Calculated properties

Task: estimate the r2SCAN+rVV10 result for C12H9Cl2NO4 (P-1).
Answer: electrons per atom (filled shells, C 2p) 2.5, band centre from the valence band top (filled shells, C 2p) -5.72 eV, electrons per atom (filled shells, H 1s) 0.6, band centre from the valence band top (filled shells, H 1s) -6.36 eV, electrons per atom (filled shells, O 2p) 4.6 and band centre from the valence band top (filled shells, O 2p) -4.34 eV

Task: estimate the r2SCAN+rVV10 result for TlIn5Se8 (C2/m).
Answer: electrons per atom (filled shells, Se 4p) 4.5 and band centre from the valence band top (filled shells, Se 4p) -2.12 eV